| Compound | Space group | Functional | Remark | Result |
|---|---|---|---|---|
| La2InSi2 | Pbam, #55 | r2SCAN+rVV10 | - | bulk modulus K 67 GPa |
| YAu3P | P4mm, #99 | mBEEF | doubtful: it relaxed to a cell whose proportions differ from the given one's by over 8% | atomic volume 18.9 Å3/atom |
| LaBiF6 | Amm2 | DFT-r2SCAN | - | number of electrons in occupied 6p states per Bi atom 0.9; occupied Bi 6p band center relative to the valence band maximum -3.57 eV; number of electrons in occupied 2p states per F atom 5.6; occupied F 2p band center relative to the valence band maximum -2.11 eV |
| MgSn3O4 | P4mm, #99 | r2SCAN+D3(BJ) | - | E_form -1.69 eV/atom |